We ran HSE06 with spin-orbit coupling where it matters, averaged at 300 K, over all directions on hexagonal ordered W₀.₅Mo₀.₅Te₂ [P6̄m2, no. 187] (carriers: holes) and found that its mean hole mass in HSE06 is 0.58 mₑ.